Within r2SCAN+rVV10, Ca₂EuAsCl₃ [#123] is found to have a Ca-site Vzz of -5.20 ×10²¹ V/m², a ηQ(Ca) of 0.10, an absolute value of the nuclear quadrupole coupling constant of calcium of 5.13 MHz, a highest Ca NQR frequency of 1.10 MHz, a Eu-site Vzz of -18.7 ×10²¹ V/m² and a ηQ(Eu) of 0.00.
Within DFT (r2SCAN), CaAc₂B₁₀O₁₉ [#5] is found to have a Ca-site Vzz of -2.65 ×10²¹ V/m², a ηQ(Ca) of 0.66, an absolute value of the nuclear quadrupole coupling constant of calcium of 2.61 MHz, a highest Ca NQR frequency of 0.534 MHz, an Ac-site Vzz of -20.4 ×10²¹ V/m² and a ηQ(Ac) of 0.49.
LiTlPb₂I₆ [#146] was studied in r2SCAN+rVV10, where its Li-site Vzz equals 0.00 ×10²¹ V/m², its Tl-site Vzz equals 1.50 ×10²¹ V/m² and its ηQ(Tl) equals 0.00.
Within r2SCAN+U, CrTa2O5N [Cmmm] is found to have a N-site Vzz of -2.30 ×10²¹ V/m², a ηQ(N) of 0.46, an absolute value of the nuclear quadrupole coupling constant of nitrogen of 1.14 MHz and a highest N NQR frequency of 0.982 MHz.
Within DFT (r2SCAN), SrAgGa₂Ge [#44] is found to have a Ge-site Vzz of -4.89 ×10²¹ V/m², a ηQ(Ge) of 0.11, an absolute value of the nuclear quadrupole coupling constant of germanium of 23.2 MHz and a highest Ge NQR frequency of 3.86 MHz.
KVTeO6 [P-31c] was studied in DFT (r2SCAN), where its K-site Vzz equals -1.70 ×10²¹ V/m², its ηQ(K) equals 0.00, its absolute value of the nuclear quadrupole coupling constant of potassium equals 2.47 MHz, its highest K NQR frequency equals 1.24 MHz, its V-site Vzz equals 0.197 ×10²¹ V/m² and its ηQ(V) equals 0.00.
Within DFT (r2SCAN), LaAgP4O12 [P21/c] is found to have an Ag-site Vzz of 3.97 ×10²¹ V/m², a ηQ(Ag) of 0.35, a La-site Vzz of 9.17 ×10²¹ V/m², a ηQ(La) of 0.85, an absolute value of the nuclear quadrupole coupling constant of lanthanum of 45.7 MHz and a highest La NQR frequency of 9.03 MHz.
NaCHN₄·H₂O [#51] was studied in r2SCAN+rVV10, where its Na-site Vzz equals -0.94 ×10²¹ V/m², its ηQ(Na) equals 0.17, its absolute value of the nuclear quadrupole coupling constant of sodium equals 2.37 MHz, its highest Na NQR frequency equals 1.19 MHz, its C-site Vzz equals -1.97 ×10²¹ V/m² and its ηQ(C) equals 0.93.
Cu6IO8Br [Fm-3m] was studied in DFT (r2SCAN), where its Cu-site Vzz equals -6.19 ×10²¹ V/m², its ηQ(Cu) equals 0.18, its absolute value of the nuclear quadrupole coupling constant of copper equals 32.9 MHz, its highest Cu NQR frequency equals 16.6 MHz, its I-site Vzz equals -0.54 ×10²¹ V/m² and its ηQ(I) equals 0.00.
Ba2VN3 [Cmce] was studied in DFT (r2SCAN), where its V-site Vzz equals 2.75 ×10²¹ V/m², its ηQ(V) equals 0.56, its absolute value of the nuclear quadrupole coupling constant of vanadium equals 3.46 MHz and its highest V NQR frequency equals 0.716 MHz.
Ni₈GaAs₂ [#12] was studied in DFT (r2SCAN), where its Ga-site Vzz equals -4.09 ×10²¹ V/m², its ηQ(Ga) equals 0.09, its absolute value of the nuclear quadrupole coupling constant of gallium equals 16.9 MHz, its highest Ga NQR frequency equals 8.47 MHz, its As-site Vzz equals -4.93 ×10²¹ V/m² and its ηQ(As) equals 0.66.
Ca₂Pt₄Ga₃Al [#115] was studied in DFT (r2SCAN), where its Ca-site Vzz equals 1.25 ×10²¹ V/m², its ηQ(Ca) equals 0.18, its absolute value of the nuclear quadrupole coupling constant of calcium equals 1.23 MHz, its highest Ca NQR frequency equals 0.263 MHz, its Al-site Vzz equals -1.23 ×10²¹ V/m² and its ηQ(Al) equals 0.00.
Nb₂PtN [#63] was studied in DFT (r2SCAN), where its N-site Vzz equals -0.71 ×10²¹ V/m², its ηQ(N) equals 0.05, its absolute value of the nuclear quadrupole coupling constant of nitrogen equals 0.351 MHz and its highest N NQR frequency equals 0.268 MHz.
Hf6ZnAl [P4/mmm] was studied in DFT (r2SCAN), where its Zn-site Vzz equals 0.12 ×10²¹ V/m², its ηQ(Zn) equals 0.00, its absolute value of the nuclear quadrupole coupling constant of zinc equals 0.344 MHz, its highest Zn NQR frequency equals 0.103 MHz and its Al-site Vzz equals -0.03 ×10²¹ V/m².
ZnNpF6·3H2O [C2/c] was studied in r2SCAN+U, where its Zn-site Vzz equals 1.29 ×10²¹ V/m², its ηQ(Zn) equals 0.63, its absolute value of the nuclear quadrupole coupling constant of zinc equals 3.82 MHz and its highest Zn NQR frequency equals 1.07 MHz.
Pd₅Pt₂Al [#55] was studied in DFT (r2SCAN), where its Al-site Vzz equals -0.48 ×10²¹ V/m², its ηQ(Al) equals 0.99, its absolute value of the nuclear quadrupole coupling constant of aluminum equals 1.70 MHz and its highest Al NQR frequency equals 0.450 MHz.
Within DFT (r2SCAN), La₃CrAl₃Ge₂ [#189] is found to have a Ge-site Vzz of -11.6 ×10²¹ V/m², a ηQ(Ge) of 0.00, an absolute value of the nuclear quadrupole coupling constant of germanium of 55.0 MHz and a highest Ge NQR frequency of 9.16 MHz.
Within r2SCAN+rVV10, Cs₂KAlCl₆ [#225] is found to have a Cs-site Vzz of 0.00 ×10²¹ V/m², a K-site Vzz of 0.00 ×10²¹ V/m², an Al-site Vzz of 0.00 ×10²¹ V/m², a Cl-site Vzz of 10.0 ×10²¹ V/m², a ηQ(Cl) of 0.00 and an absolute value of the nuclear quadrupole coupling constant of chlorine of 19.8 MHz.
Within DFT (r2SCAN), Tb₃Cu₄Sn₄ [#71] is found to have a Cu-site Vzz of -1.82 ×10²¹ V/m², a ηQ(Cu) of 0.71, an absolute value of the nuclear quadrupole coupling constant of copper of 9.66 MHz and a highest Cu NQR frequency of 5.22 MHz.
Within r2SCAN+rVV10, Cs₅Br₄F [#79] is found to have a Br-site Vzz of -1.62 ×10²¹ V/m², a ηQ(Br) of 0.55, an absolute value of the nuclear quadrupole coupling constant of bromine of 12.1 MHz, a highest Br NQR frequency of 6.35 MHz, a F-site Vzz of -0.033 ×10²¹ V/m² and a ηQ(F) of 0.00.
Within DFT (r2SCAN), Y3Ag5 [P-62m] is found to have an Y-site Vzz of 4.05 ×10²¹ V/m² and a ηQ(Y) of 0.24.
CuPt₂Te₄ [#65] was studied in r2SCAN+rVV10, where its Cu-site Vzz equals -2.06 ×10²¹ V/m², its ηQ(Cu) equals 0.21, its absolute value of the nuclear quadrupole coupling constant of copper equals 10.9 MHz and its highest Cu NQR frequency equals 5.51 MHz.
Within r2SCAN+rVV10, Sr3SnBi4 [Pmn21] is found to have a Sn-site Vzz of 6.40 ×10²¹ V/m² and a ηQ(Sn) of 0.07.
SrAgZnGa2 [I-4m2] was studied in DFT (r2SCAN), where its Zn-site Vzz equals -0.32 ×10²¹ V/m², its ηQ(Zn) equals 0.00, its absolute value of the nuclear quadrupole coupling constant of zinc equals 0.952 MHz, its highest Zn NQR frequency equals 0.286 MHz, its Ga-site Vzz equals 1.71 ×10²¹ V/m² and its ηQ(Ga) equals 0.68.